Calculated properties

At the r²SCAN+rVV10 level, Al2SbAs in #25 shows a unit cell volume of 309.6 Å³ and a number of formula units Z of 3.

At the r2SCAN level, ZnTi3C2 MAX phase shows a unit cell volume of 150.6 Å³ and a number of atoms in the cell of 12.